Computed values

hybrid DFT (HSE06) gives CuAg3I4 (space group P-43m, no. 215) (remark: doubtful: it includes the strain energy of another functional's geometry) an energy relative to the composition-weighted average of CuI and AgI in their F-43m forms of 4.114 meV/atom.